{"formula": "CaNi₂Cu₂Si", "sg": "Cmmm", "xc": "r²SCAN", "ρph(300 K) along the best-conducting direction (r2SCAN) [μΩ·cm]": 10.67, "resistivity anisotropy ρ_max/ρ_min (r2SCAN)": 2.18, "r2SCAN electron-phonon resistivity at 77 K in the Ziman approximation [μΩ·cm]": 2.28, "phonon-limited (1/ρ)(dρ/dT) at room temperature from r2SCAN [% per K]": 0.368, "Drude relaxation time at room temperature (r2SCAN) [fs]": 11.9, "r2SCAN plasma frequency [eV]": 5.24}
{"formula": "B2 ScIr", "xc": "r²SCAN", "ρph(300 K) along the best-conducting direction (r2SCAN) [μΩ·cm]": 3.07}
{"formula": "AcIr₂Sn₂", "sg": "P4/nmm", "xc": "r²SCAN", "ρph(300 K) along the best-conducting direction (r2SCAN) [μΩ·cm]": 33.63}
{"formula": "hafnium lead carbide MAX phase", "xc": "r²SCAN", "ρph(300 K) along the best-conducting direction (r2SCAN) [μΩ·cm]": 12.30}